DFT results

compound	space group	theory	result
Cu2SrSe2	P-3m1	r²SCAN	electron density-of-states effective mass 0.14 m_e; conduction-band effective DOS at 300 K 1.3e+18 per cm³; CB1–CB2 separation 0.76 eV; hole effective mass 0.62 m_e; valence band DOS mass 1.1 m_e; effective DOS N_v (T = 300 K) 3e+19 per cm³
Np2LaTl3Se6	C2/m	r2SCAN+rVV10	electron density-of-states effective mass 1.4 m_e; conduction-band effective DOS at 300 K 4.3e+19 per cm³; gap to the next-higher conduction band in the same spin channel 0.04 eV; separation between the spin-up and spin-down conduction band minima 0.25 eV; hole effective mass 1.2 m_e; valence band DOS mass 1.5 m_e